DFT results

When tetragonal MgZnAl2 in I-4m2 is calculated with r2SCAN, the average QTAIM charge of Mg is 1.55 e, the average QTAIM charge of Zn is -0.84 e and the average QTAIM charge of Al is -0.36 e.

When monoclinic Ac3Al2TiO9 in C2/m is calculated with r2SCAN+U, the electron effective mass me* along the b direction is 1.2 m0, the effective electron mass at 21° to the [101] direction is 1.5 m0 and the effective electron mass m*e (∥ [10−1]) is 15 m0.